DFT results

formula, symmetry, theory, result
CdHgZn₃Te₅, "R3m, no. 160", DFT-PBEsol, "cell volume V (hexagonal axes, 30 atoms) 914.8 Å³"
YAlCO, P63mc, DFT-r2SCAN, unit cell volume 107.0 Å³; number of atoms in the cell 8; volume per atom 13.37 Å³
Zn₄HfSnO₈, "P2/m, no. 10", DFT-PBEsol, unit cell volume (14 atoms) 162.5 Å³; volume per atom 11.61 Å³
Ga₂AlN₂As, "P3m1, no. 156", DFT (LDA), unit-cell volume (6 atoms) 82.67 Å³
Mg₆Sb₂N, "Fm3̄m, no. 225", PET-MAD-S 1.6 (machine-learned potential), cell volume (36 atoms) 697.6 Å³
Zr2GeSiO8, Pm, DFT-PBEsol, unit-cell volume (12 atoms) 127.9 Å³
TaPt, P4/mmm, DFT-PBEsol, conventional cell volume 31.75 Å³; number of atoms in the cell 2
Zr₄N₃, "C2/m, no. 12", DFT-r2SCAN, unit-cell volume 194.0 Å³; number of atoms in the cell 14; volume per atom 13.86 Å³